- SrSc4Pd5 (No. 123): r²SCAN+DMFT at 600 K with a fixed double counting DMFT magnetic-ion character of the band-edge states (lesser of the two edge values, 0 if there is no gap or a broad band defines it) 0.00 %
- LiV2O5 (No. 31): PBEsol+DMFT at 600 K DMFT magnetic-ion character of the band-edge states (lesser of the two edge values, 0 if there is no gap or a broad band defines it) 26 %
- V3MoO6 (R3), double counting: fixed, kelvin: 600: r²SCAN+DMFT at 600 K with a fixed double counting DMFT magnetic-ion character of the band-edge states (lesser of the two edge values, 0 if there is no gap or a broad band defines it) 0.00 %
- LiCr4Se5 (No. 87): PBEsol+DMFT at 600 K with a fixed double counting DMFT magnetic-ion character of the band-edge states (lesser of the two edge values, 0 if there is no gap or a broad band defines it) 0.00 %, average long-lived magnetic moment of the Cr atoms from DMFT 3.85 Bohr magnetons
- TiCoRuAl (F-43m): PBEsol+DMFT at 600 K with a fixed double counting DMFT magnetic-ion character of the band-edge states (lesser of the two edge values, 0 if there is no gap or a broad band defines it) 0.00 %
- Mn2Al5 (No. 127), double counting: fixed, bands: r2scan, kelvin: 600: r²SCAN+DMFT at 600 K with a fixed double counting DMFT magnetic-ion character of the band-edge states (lesser of the two edge values, 0 if there is no gap or a broad band defines it) 0.00 %
- V2Mo2C3 (No. 12): PBEsol+DMFT at 600 K with a fixed double counting DMFT magnetic-ion character of the band-edge states (lesser of the two edge values, 0 if there is no gap or a broad band defines it) 0.00 %
- CaCo2B2 (No. 139), double counting: fixed, bands: r2scan, kelvin: 600: r²SCAN+DMFT at 600 K with a fixed double counting DMFT magnetic-ion character of the band-edge states (lesser of the two edge values, 0 if there is no gap or a broad band defines it) 0.00 %
- MnCu4In (No. 186): r²SCAN+DMFT at 600 K with a fixed double counting DMFT magnetic-ion character of the band-edge states (lesser of the two edge values, 0 if there is no gap or a broad band defines it) 0.00 %, average long-lived magnetic moment of the Mn atoms from DMFT 3.71 Bohr magnetons
- MnGe (No. 194): r²SCAN+DMFT at 600 K with a fixed double counting DMFT magnetic-ion character of the band-edge states (lesser of the two edge values, 0 if there is no gap or a broad band defines it) 0.00 %
- Co6Rh4Pd9Sn (No. 123), double counting: fixed, bands: r2scan, kelvin: 600: r²SCAN+DMFT at 600 K with a fixed double counting DMFT magnetic-ion character of the band-edge states (lesser of the two edge values, 0 if there is no gap or a broad band defines it) 0.00 %
- NbRu6Ga5 (Cmmm): PBEsol+DMFT at 600 K with a fixed double counting DMFT magnetic-ion character of the band-edge states (lesser of the two edge values, 0 if there is no gap or a broad band defines it) 0.00 %